Within DFT (r2SCAN), BaS2 (barium disulfide) in I4/mcm, #140 (+1.5% biaxial strain in the (001) plane) is found to have a strain component in the direction normal to (001) of -0.963 %.